crystal, case, theory, remark, migration energy E_m for 3D transport [eV]
GaP, "Mo migration by the interstitial mechanism, zinc-blende, charge 0", RPA+ on HSE06's orbitals, "If the spin changes on the way, to 4 unpaired electrons, the barrier in r2SCAN could be as low as 1.72 eV; If the spin changes on the way, to 4 unpaired electrons, the barrier in HSE06 could be as low as 1.74 eV; If the spin changes on the way, to 2 unpaired electrons, the barrier in r2SCAN in the smaller cell could be as low as 2.10 eV", 2.45